BEEF-vdW predicts that GaZnRh₄Sc₂ (space group P4/mmm) has a cell volume (Z = 1) of 122.8 Å³.

MACE-MPA-0 (machine-learned potential) gives BeK₂O₂ (space group I4/mmm) a cell volume of 186.5 Å³, a number of atoms in the cell of 10 and a volume per atom of 18.65 Å³.